Q: What does rSCAN give for Al1 B4 Mn2 Ta1 (Pmmm, orthorhombic) (remark: another spin order may be lower)?
A: The magnetic moment is 4.55 μB per formula unit.

Q: What does r2SCAN give for O1 Sc1 Zn1 (P-3, trigonal)?
A: The magnetic moment is 0.00 μB per formula unit.

Task: estimate the HSE06 result for Al2 La3 O9 Ru1 (Cmmm, orthorhombic) (remark: another spin order may be lower).
Answer: magnetic moment 0.60 μB per formula unit

Task: estimate the r2SCAN result for Fe7Co (Im-3m).
Answer: magnetic moment 20.19 μB per formula unit

Q: What does r2SCAN+rVV10 give for Cd4 S3 Se1 (Pm-3m, cubic)?
A: The magnetic moment is 0.00 μB per formula unit.

Q: What does r2SCAN give for TiMoRu2As2 (P-4m2)?
A: The magnetic moment is 0.00 μB per formula unit.

Q: What does r2SCAN+U give for Ni2 O4 Pd1 (Cmmm, orthorhombic)?
A: The magnetic moment is 0.00 μB per formula unit.

Task: estimate the r2SCAN+rVV10 result for Cs2SiP2 (Ibam).
Answer: magnetic moment 0.00 μB per formula unit